ZrPo (space group P6<sub>3</sub>/mmc) | r²SCAN | cell volume V 106.0 Å³ | number of atoms in the cell 4 | volume per atom 26.51 Å³
KZnScCl<sub>6</sub> (space group C2) | HSE | volume of the conventional unit cell (Z = 2) 507.6 Å³ | volume per atom 28.20 Å³
tetragonal perovskite KNbO<sub>3</sub> | HSE | cell volume V (5 atoms) 64.68 Å³ | volume per atom 12.94 Å³
TiTaC<sub>2</sub> (space group P4/mmm) | r²SCAN | unit cell volume 42.74 Å³ | number of formula units Z 1 | volume per atom 10.69 Å³
Cu<sub>2</sub>Ni<sub>3</sub>Se<sub>8</sub> (space group R-3m) | r²SCAN | unit-cell volume (hexagonal axes, 39 atoms) 728.9 Å³
V<sub>3</sub>W<sub>2</sub>Mo<sub>3</sub> (space group Immm) | PET-OMAD-S (machine-learned potential) | unit cell volume (16 atoms) 232.1 Å³
Hg2Ge2Bi3As (space group C2) | HSE | unit cell volume (Z = 2) 509.1 Å³
Ba<sub>2</sub>MgPt<sub>2</sub>Cu (space group P-4m2) | GGA-PBEsol | unit-cell volume (Z = 1) 144.2 Å³
InTe (space group Pm-3m) | PET-MAD-S 1.6 (machine-learned potential) | volume of the conventional unit cell (2 atoms) 56.92 Å³ | volume per atom 28.46 Å³
Hf<sub>6</sub>Mn<sub>3</sub>NiIr<sub>2</sub> (space group Immm) | MACE-MPA-0 (machine-learned potential) | cell volume V (24 atoms) 394.9 Å³
Y2Au2In (space group P4/mbm) | GGA-PBEsol | unit cell volume 226.9 Å³ | number of formula units Z 2
demicheleite-(Cl) (BiSCl) | r²SCAN+rVV10 | unit-cell volume (12 atoms) 308.6 Å³ | volume per atom 25.72 Å³